ZrAuZn2 (Fm-3m) was studied in rSCAN, where its conventional cell volume (Z = 4) equals 263.3 Å³ and its volume per atom equals 16.46 Å³.
NbPtMo2S8 (P-6m2) was studied in BEEF-vdW, where its conventional cell volume (12 atoms) equals 244.2 Å³.
Ba7Sr4Ca (P-3m1) was studied in PET-MAD-S 1.6 (machine-learned potential), where its conventional cell volume (12 atoms) equals 705.0 Å³ and its volume per atom equals 58.75 Å³.
Within LDA, CdZn2Te3 (I-4m2) is found to have a conventional cell volume of 343.5 Å³ and a number of atoms in the cell of 12.
Within rVV10, C10H10Br6IN2P (C2/m) is found to have a conventional cell volume (Z = 2) of 957.2 Å³ and a volume per atom of 15.95 Å³.
Within r2SCAN+SOC, GaAlB2P4 (Pm) is found to have a conventional cell volume of 127.5 Å³ and a number of formula units Z of 1.
zinc blende AlN was studied in LDA, where its conventional cell volume (8 atoms) equals 82.34 Å³.
HfNbN2 (P4/mmm) was studied in PET-MAD-S 1.6 (machine-learned potential), where its conventional cell volume equals 44.88 Å³ and its number of atoms in the cell equals 4.